When cubic Co<sub>4</sub>N [Pm-3m] (at 600 K) is calculated with r²SCAN (remark: metallic, and in good metals electrons carry most of the heat; by PBEsol, their part is 16 W/(m K) at 300 K; the lattice part leaves out scattering by electrons, so may be too high), the lattice thermal conductivity κ<sub>L</sub> is 4.3 W/mK, the isotopically pure κ<sub>ph</sub> is 4.3 W/mK, the lattice thermal conductivity κ<sub>L</sub> for 100 nm grains is 3.9 W/mK, the phonon thermal diffusivity D<sub>ph</sub> is 1.1 mm²/s, the volumetric specific heat at constant volume is 3.87 MJ/(m³ K) and the anharmonic linewidth/frequency (heat-capacity-weighted, %) is 3.5.

When orthorhombic BaAg<sub>2</sub>SiSe<sub>4</sub> [I222] is calculated with r²SCAN (remark: signs depend on the cell's orientation), the d14 coefficient for second-harmonic generation is 8.67 pm/V.

We ran HSE06 on orthorhombic KTaWSi<sub>4</sub>N<sub>8</sub> [Pmc2<sub>1</sub>] and found that its theoretical band gap is 0.92 eV.

We ran r²SCAN on the (1 0 0) surface of orthorhombic Sc<sub>4</sub>Pt<sub>7</sub>Si<sub>2</sub> [Pbam] and found that its WF is 4.16 eV.

When the Na(100)/Sn(110) interface, coincidence cell 2 is calculated with r2SCAN+rVV10, the interface separation energy is 1.13 J/m², the minimum interfacial distance is 3.02 Å and the Φ(Na) − Φ(Sn) is -1.89 eV.

When Fe3C-type Pd<sub>3</sub>Si is calculated with revTPSS, the total magnetic moment per atom is 0.00 μ_B/atom.

We ran r²SCAN on Y2CoNi5 [R3m] and found that its formation enthalpy is -0.28 eV atom⁻¹.

We ran r²SCAN on tetragonal Pd<sub>9</sub>GaSb<sub>2</sub> [P4/mmm] and found that its ħω_p (intraband, unscreened) is 2.95 eV, its smallest principal Drude plasma energy ħω_p is 2.47 eV, its Q<sub>LSP</sub> (−ε′/ε″) at 633 nm is 0.13, its percentage of solar radiation absorbed by an opaque slab is 37 %, its visible light transmission (VLT) through a 10 nm film is 14 % and its width of the hyperbolic region is 0.00 eV.

In experiments on CuI (F-43m), the band gap is 2.95 eV (298 K). We ran an optimally tuned hybrid with spin-orbit coupling on zinc-blende CuI and found that its theoretical band gap is 3.00 eV.

We ran r²SCAN on cubic Sc<sub>12</sub>Ni<sub>6</sub>Al [Im-3] and found that its rigidity modulus is 35.8 GPa, its modulus of elasticity in tension is 93.7 GPa, its transverse contraction ratio is 0.31, its density is 4.21 g/cm³, its bulk modulus is 81.6 GPa and its universal elastic anisotropy index is 0.01.

We ran r2SCAN+rVV10 on tetragonal MnSbO [P4/nmm] (remark: has imaginary modes) and found that its minimum phonon frequency (negative if imaginary) is -45 cm^-1 and its maximum phonon frequency is 535 cm^-1.

We ran PBEsol on tetragonal ScZrCuZn [P4mm] (remark: without LO-TO splitting) and found that its maximum zone-center phonon frequency (no LO-TO splitting) is 211 cm^-1.

When orthorhombic Y<sub>3</sub>Ru<sub>3</sub>Al [Cmcm] is calculated with r²SCAN, the absorptive part of the interband relative permittivity at 3 eV is 16 and the absorptive part of the interband relative permittivity at 5 eV is 6.6.

When tetragonal Tl<sub>2</sub>SnClF<sub>5</sub> [I4mm] is calculated with r2SCAN+rVV10, the average Bader volume per Tl atom is 28.6 Å³, the average Bader volume per Sn atom is 9.5 Å³, the average Bader volume per Cl atom is 26.2 Å³ and the average Bader volume per F atom is 15.6 Å³.

We ran r²SCAN on rhombohedral Sc<sub>2</sub>Mg<sub>2</sub>Ag<sub>3</sub> [R-3m] and found that its electric field gradient (EFG) V<sub>zz</sub> at scandium nuclei is 3.09 ×10²¹ V/m², its Sc quadrupolar asymmetry parameter η<sub>Q</sub> is 0.00, its size of the Sc NMR quadrupolar coupling C<sub>Q</sub> is 16.4 MHz, its highest Sc NQR frequency is 3.52 MHz, its electric field gradient (EFG) V<sub>zz</sub> at magnesium nuclei is -0.96 ×10²¹ V/m² and its Mg quadrupolar asymmetry parameter η<sub>Q</sub> is 0.00.

We ran r²SCAN on orthorhombic W<sub>2</sub>Co<sub>2</sub>Ni<sub>3</sub> [Cmmm] (spins parallel) and found that its D(E) averaged from about 0.4 eV below to about 0.4 eV above E<sub>F</sub> is 0.740 states/eV per atom, its spin polarisation of the electronic states near the Fermi level is -28.38 % and its largest local magnetic moment (spin contribution) is 1.987 μ_B.

When tetragonal YNi<sub>2</sub>B<sub>2</sub>C [I4/mmm] is calculated with r²SCAN, the percent expansion of the a axis for 1% volume expansion is 0.31 and the percent change in lattice parameter c per 1% change in volume is 0.37.

When trigonal Sr<sub>5</sub>Bi<sub>2</sub>Te<sub>2</sub>S<sub>6</sub> [P-3m1] is calculated with r2SCAN+rVV10 and r2SCAN, the Fröhlich coupling constant α for electrons is 1.30, the stabilisation energy of the electron polaron is 33 meV, the hole Fröhlich coupling constant is 3.40, the h⁺ polaron binding energy is 88 meV and the effective longitudinal optical phonon frequency is 23 meV.

When monoclinic C<sub>12</sub>H<sub>10</sub>Li<sub>2</sub>O<sub>6</sub> [C2/c] is calculated with r2SCAN+rVV10, the F<sub>vib</sub>(50 K) is 191 meV/atom, the F<sub>vib</sub>(100 K) is 190 meV/atom, the F<sub>vib</sub>(200 K) is 185 meV/atom, the F<sub>vib</sub>(298 K) is 176 meV/atom, the F<sub>vib</sub>(600 K) is 127 meV/atom and the F<sub>vib</sub>(1000 K) is 23 meV/atom.

When a substitutionally disordered alloy of Cu<sub>0.917</sub>Ni<sub>0.083</sub>Nb<sub>2</sub>O<sub>6</sub> [Pbcn] is calculated with r2SCAN+U, the average magnitude of the local Cu spin moment (atomic spheres) is 0.70 μ_B and the average magnitude of the local Ni spin moment (atomic spheres) is 1.69 μ_B.

We ran r2SCAN+rVV10 on monoclinic C<sub>6</sub>H<sub>6</sub>BrFeNO<sub>3</sub>S<sub>2</sub> [P2<sub>1</sub>/c] and found that its electric field gradient (EFG) V<sub>zz</sub> at bromine nuclei is 39.7 ×10²¹ V/m², its Br quadrupolar asymmetry parameter η<sub>Q</sub> is 0.03, its size of the Br NMR quadrupolar coupling C<sub>Q</sub> is 296 MHz and its highest Br NQR frequency is 148 MHz.

We ran r²SCAN on cubic LaUBe<sub>26</sub> [F432] and found that its reflection dip wavelength λ<sub>dip</sub> is 520 nm and its reflectance at the dip minimum is 45 %.

We ran r2SCAN+SOC on monoclinic MgHgTe<sub>2</sub> [C2/c] and found that its VB spin splitting is 0.00 meV, its VB spin-splitting coefficient α is 0.00 eV Å, its energy separation of the spin-split conduction bands is 0.00 meV and its conduction-band spin-splitting constant α is 0.00 eV Å.

We ran r²SCAN on tetragonal Ba<sub>4</sub>Pd<sub>2</sub>Pt [I-42d] and found that its average Bader volume per Ba atom is 29.2 Å³, its average Bader volume per Pd atom is 38.1 Å³ and its average Bader volume per Pt atom is 39.6 Å³.